First-principles data

cubic In₈As₇P in F4̄3m by r2SCAN+rVV10 with HSE06 band edges => p-type pinning level above the valence band edge -0.54 eV, depth of the n-type pinning level below EC -1.15 eV
monoclinic lanthanum oxyorthosilicate (La₂SiO₅) in C2/c by r2SCAN with HSE06 band edges (remark: only lower bounds) => p-type pinning level above the valence band edge 1.37 eV, depth of the n-type pinning level below EC 0.82 eV